Computed values

Ti3Ir2PdGa3 intermetallic (No. 189) by DFT-r2SCAN => ρ_ph(300 K) along the best-conducting direction (r2SCAN) 117.13 μΩ cm, ratio of the largest to the smallest principal resistivity calculated with r2SCAN 1.74, phonon-limited resistivity at 77 K from the Ziman formula (r2SCAN) 25.07 μΩ cm, phonon-limited temperature coefficient of resistivity α (r2SCAN, 300 K) 0.36 % per K, Drude relaxation time at 300 K 12.4 fs, plasma energy ħω_p (r2SCAN) 1.55 eV
TaNb2InC2 (tantalum niobium indium carbide) (No. 160) by DFT-r2SCAN => ΔE_f -0.61 eV/atom
ordered Ba0.5Ca0.5TiO3 (No. 123), (110)-plane biaxial strain: +1.2% by PET-OMat-S (machine-learned potential) => average volume per atom 12.6 A^3/atom
BaSeF (No. 64) by r2SCAN+rVV10 => ΔE_f -2.92 eV/atom
HfTaNb2N4 (P4mm) by DFT-r2SCAN => near-Fermi-level density of states (DOS, window half-width ≈ 0.2 eV) 0.391 states/eV per atom
antiperovskite Sr3SbN (No. 221) by DFT-r2SCAN => compression modulus 50 GPa
In4P3Bi (P-43m) by PET-OMAD-S (machine-learned potential) => ΔE_f -0.08 eV/atom
Hg5Bi2Si4F36 (No. 147) by HSE06+D3 => calculated band-gap energy 4.33 eV
W2CSi (P-6m2) by DFT-PBEsol => compression modulus 301 GPa
CdI2-type PdTe2, (0001)-plane biaxial strain: +1.6% by WC => ab-plane ρ × λ 11.71 10⁻¹⁶ Ω m², ρ × λ parallel to the c axis 14.33 10⁻¹⁶ Ω m², E_strained − E_unstrained 4.385 meV atom⁻¹, average of the two in-plane principal stresses (tension taken as positive) 1.736 GPa
FeRh4Ir intermetallic (No. 123) by DFT-r2SCAN => density 13.45 g/cm^3, energy above the lowest-energy combination of other phases 47 meV atom⁻¹, cohesive energy per atom 5.64 eV/atom, density of states at the Fermi level 0.98 per eV per atom
CaPb2Bi2 intermetallic (No. 164) by DFT (LDA) => wavenumber of the lowest-lying optical phonon at the Brillouin zone centre (negative if imaginary) 27.70 cm⁻¹